We ran r2SCAN on the W-Mn-Fe compound W2Mn3Fe (P63/mmc, No. 194) and found that its logarithmic volume derivative of the magnetic moment is 2.31 and its bulk modulus under hydrostatic loading is 177 GPa.
When R-3m Bi3Se4(0001) on P42/mnm RuO2(110) is calculated with r2SCAN+rVV10, the ideal work of separation (W_sep) is 0.86 J m-2, the minimum interfacial distance is 2.08 Å and the contact potential Vc is -0.68 eV.
We ran r2SCAN on the Zn-In-Bi compound Zn2InBi2 (I4/mmm, No. 139) (with the lattice vectors of Zn2InSb2) and found that its calculated E_gap is 0.00 eV.
We ran r2SCAN on MnHf29N40 (manganese hafnium nitride) (Cm, No. 8) and found that its mean atomic volume is 13.1 Å^3/atom.